[r2SCAN+rVV10 with HSE06 band edges] LaSbS2Br2 (No. 14), O_{Br} defect, atomic position 4e: 0.34, 0.18, 0.66: transition level above valence band (+1/-1) = 0.61 eV, transition level below conduction band (+1/-1) = 2.38 eV
[PBE0] monoclinic HfO2 (P21/c), Mg on Hf's site next to Ti on Hf's site: transition level above valence band (0/-2) = 1.76 eV, transition level above valence band (-2/-3) = 4.74 eV
[PBE0] HfZrO4 (No. 7), Ga_{Hf}–La_{Zr} pair, modeled as an ordered alloy (remark: some electrons of Ga_Hf–La_Zr(-4) may be the host's own; the host may rearrange around Ga_Hf–La_Zr(-4)): transition level above valence band (-2/-4) = 5.84 eV
[r2SCAN with HSE06 band edges] rock salt LiH, Pm_{Li} defect (remark: 4f levels left out): transition level above valence band (+2/+1) = 2.58 eV, transition level below conduction band (+2/+1) = 1.39 eV, transition level above valence band (+1/0) = 3.32 eV, transition level below conduction band (+1/0) = 0.65 eV
[r2SCAN with HSE06 band edges] beta-CaB4O7, Be_{B} defect, Wyck. 4b, frac. coords. 0.25 0.82 0.02 (remark: further charges may be stable): transition level above valence band (0/-1) = 1.77 eV, transition level below conduction band (0/-1) = 6.82 eV
[DD-RSH-CAM] Mg4TiN4 (P-1), Nb on Ti's site (remark: further charges may be stable): transition level above valence band (+1/0) = 3.21 eV, transition level below conduction band (+1/0) = 0.04 eV
[DD-RSH-CAM] AgCuZnSiTe4 (No. 82), Al_{Si} defect: transition level above valence band (0/-1) = 0.04 eV, transition level below conduction band (0/-1) = 1.13 eV
[r2SCAN with HSE06 band edges] SrO3 (Aea2), Sr vacancy (remark: further charges may be stable): transition level above valence band (+1/0) = 0.73 eV, transition level below conduction band (+1/0) = 3.76 eV